{"formula": "PtSSe", "case": "2D slab, bilayer, 180° twist, Se on top of S", "xc": "PBE+D3(BJ)", "binding energy per unit area between the two layers [J m⁻²]": 0.273}
{"formula": "ZrNBr", "case": "sheet, two layers, parallel, Br over N", "xc": "PET-OMat-S+D3(BJ) (machine-learned potential)", "binding energy per unit area between the two layers [J m⁻²]": 0.305}
{"formula": "C (carbon)", "case": "2D slab, bilayer, parallel stacking, C above a hollow site", "xc": "r²SCAN+rVV10", "binding energy per unit area between the two layers [J m⁻²]": 0.323}
{"formula": "MoTe2 (molybdenum ditelluride)", "case": "2D slab, bilayer, one layer rotated by 180°, Te at the hollow site", "xc": "PBE+D3(BJ)", "binding energy per unit area between the two layers [J m⁻²]": 0.493}
{"formula": "WS2 (tungsten disulfide)", "case": "2D slab, bilayer, 180° twist, S on top of S", "xc": "r²SCAN+rVV10", "binding energy per unit area between the two layers [J m⁻²]": 0.218}
{"formula": "PtO2", "case": "sheet, two layers, turned 180°, O over O", "xc": "LDA", "binding energy per unit area between the two layers [J m⁻²]": 0.052}
{"formula": "BiSbSe2Te", "case": "2D slab, bilayer, 0° twist, Se atop Bi", "xc": "MACE-MPA-0+D3(BJ) (machine-learned potential)", "binding energy per unit area between the two layers [J m⁻²]": 0.360}
{"formula": "BiSbSeTe2", "case": "2D slab, bilayer, 0° twist, Te atop Se", "xc": "MACE-MPA-0+D3(BJ) (machine-learned potential)", "binding energy per unit area between the two layers [J m⁻²]": 0.450}
{"formula": "GaSe (gallium selenide)", "case": "2D slab, bilayer, 180° twist, Se on top of Se", "xc": "LDA", "binding energy per unit area between the two layers [J m⁻²]": 0.066}
{"formula": "SnS2", "case": "sheet, two layers, parallel, S over Sn", "xc": "MACE-MPA-0+D3(BJ) (machine-learned potential)", "binding energy per unit area between the two layers [J m⁻²]": 0.387}
{"formula": "GaTe (gallium telluride)", "case": "2D slab, bilayer, one layer rotated by 180°, Te at the hollow site", "xc": "PBE+D3(BJ)", "binding energy per unit area between the two layers [J m⁻²]": 0.313}
{"formula": "GeSSe", "case": "2D slab, bilayer, 180° twist, S on top of Ge", "xc": "PBE+D3(BJ)", "binding energy per unit area between the two layers [J m⁻²]": 0.354}
{"formula": "WSTe", "case": "2D slab, bilayer, one layer rotated by 180°, S at the hollow site", "xc": "PBE+D3(BJ)", "binding energy per unit area between the two layers [J m⁻²]": 0.532}
{"formula": "MoSTe", "case": "sheet, two layers, turned 180°, S over Te", "xc": "PBE+D3(BJ)", "binding energy per unit area between the two layers [J m⁻²]": 0.384}
{"formula": "InS (indium monosulfide)", "case": "2D slab, bilayer, 180° twist, S on top of S", "xc": "PBE+D3(BJ)", "binding energy per unit area between the two layers [J m⁻²]": 0.178}
{"formula": "ordered In0.5Ga0.5S", "case": "2D slab, bilayer, 180° twist, S on top of S", "xc": "PBE+D3(BJ)", "binding energy per unit area between the two layers [J m⁻²]": 0.185}